Simulation summary

SevenNet-0 (machine-learned potential) predicts that tetragonal CdZn4O5 (space group I-4m2, No. 119) has a unit cell volume of 264.9 Å³ and a number of formula units Z of 2.
r²SCAN+rVV10 gives orthorhombic CaAgSCl (space group Pnma, No. 62) a unit cell volume (Z = 4) of 377.1 Å³.
DFT-LDA gives tetragonal K2TaNbO6 (space group P4/mmm, No. 123) a unit cell volume of 123.6 Å³ and a number of formula units Z of 1.
HSE06 hybrid DFT predicts that Cs3SeO4F (space group I4/mcm) has a unit cell volume (Z = 4) of 832.5 Å³.
DFT (PBEsol) gives tetragonal ScNbS4 (space group I-4, No. 82) a unit cell volume of 319.7 Å³ and a number of formula units Z of 2.
PET-OMAD-S (machine-learned potential) predicts that trigonal SrCaAu2P2 (space group P-3m1, No. 164) has a unit cell volume of 127.8 Å³, a number of atoms in the cell of 6 and a volume per atom of 21.31 Å³.
optB86b-vdW gives trigonal MgIr2Sn2 (space group P-3m1, No. 164) a unit cell volume (Z = 1) of 94.80 Å³.
DFT (PBEsol) gives tetragonal CeTiGe (space group I4/mmm, No. 139) a unit cell volume of 249.9 Å³ and a number of formula units Z of 4.